Calculated properties

Stillinger-Weber (force field) gives Zn3STe2 in P3m1 a cell volume per atom of 25.5 Å³/atom. r2SCAN meta-GGA gives the Sc-Ag-Zn-Al compound ScAgZnAl in F$\bar{4}$3m a lattice parameter a of 6.466 Å, a density ρ of 6.024 g/cm3 and an average distance from each atom to its closest neighbor of 2.800 Å.